Simulation summary

compound & symmetry & theory & unit-cell volume (16 atoms) [Å³] & volume per atom [Å³] \\
\hline
LiSi2BN4 & I-4 & r²SCAN & 131.8 & 8.240 \\